- LiSb (P4/mmm): PET-OMAD-S (machine-learned potential) conventional cell volume (2 atoms) 41.94 Å³, volume per atom 20.97 Å³
- IrFe2MnB2 (I41md): r²SCAN conventional cell volume 243.6 Å³, number of atoms in the cell 24, volume per atom 10.15 Å³
- Al2RhFe (P4/mmm): GGA-PBEsol conventional cell volume (4 atoms) 49.12 Å³
- YEu2 (P63/mmc): r2SCAN+rVV10 conventional cell volume (6 atoms) 223.5 Å³
- BiBa2NaO (P4/mmm): r2SCAN+rVV10 conventional cell volume (Z = 1) 144.5 Å³
- magnesium carbodiimide (MgCN2) (I-4m2): DFT-LDA conventional cell volume 107.2 Å³, number of atoms in the cell 8
- InRbS2 (C2/c): r²SCAN conventional cell volume (Z = 16) 1932 Å³
- germanium carbide (GeC) (P2/m): r2SCAN+D3(BJ) conventional cell volume 118.9 Å³, number of atoms in the cell 8
- Ba2SrFeN3 (P21/m): r²SCAN conventional cell volume 1501 Å³, number of formula units Z 10
- HgCdSBr (Cmmm): r²SCAN conventional cell volume (32 atoms) 889.6 Å³
- GaCdNb4C2 (P-6m2): GGA-PBEsol conventional cell volume 118.2 Å³, number of formula units Z 1
- BaSe6 (C2/c): SOGGA conventional cell volume (28 atoms) 736.5 Å³
- MnPd2Al4 (R-3m): PET-OMat-S (machine-learned potential) conventional cell volume (hexagonal axes, 21 atoms) 319.7 Å³
- PbSi6 (P-3m1): r²SCAN conventional cell volume 1698 Å³, number of formula units Z 11
- Ni4Al3 (I4/mmm): GGA-PBEsol conventional cell volume (Z = 2) 166.1 Å³
- TaCrIr10 (C2/m): HSE conventional cell volume (24 atoms) 340.7 Å³